First-principles data

wolframite-type InNbO$_4$ by DFT (LDA) -> calculated band gap 3.18 eV
Sr$_4$RuO$_6$ (space group R$\bar{3}$c) by DFT-r2SCAN -> mean electron mass 7.20 electron masses
CuZn$_{15}$Hf$_{16}$O$_{48}$ (space group P1) by DFT-HSE06 -> calculated band gap 3.56 eV
Sc$_5$Ir$_4$Zn (space group P4/mmm) by DFT-r2SCAN -> permittivity at 633 nm (ε1) -8.5, permittivity at 633 nm (ε2) 14
Ba$_3$AgSb$_2$O$_9$ (space group P$\bar{3}$m1) by DFT-r2SCAN -> states at the Fermi level per eV per atom of its element (Ag 4d) 0.50, states at the Fermi level per eV per atom of its element (Ba 5d) 0.002, states at the Fermi level per eV per atom of its element (Sb 5s) 0.010, states at the Fermi level per eV per atom of its element (Sb 5p) 0.012, states at the Fermi level per eV per atom of its element (O 2p) 0.062
BaPdTlPb (space group Cmc2$_1$) by DFT-r2SCAN -> permittivity at 633 nm (ε1) 2.0, permittivity at 633 nm (ε2) 17
Sc$_4$SiN$_3$ (space group P6$_3$/mmc) by DFT-r2SCAN -> permittivity at 633 nm (ε1) -1.4, permittivity at 633 nm (ε2) 8.4
Mg$_4$TeSe$_2$S (space group P$\bar{4}$m2), substitutional nitrogen impurity at the selenium site by DD-RSH-CAM (remark: further charges may be stable) -> transition level above valence band (0/-1) 0.96 eV, transition level below conduction band (0/-1) 2.68 eV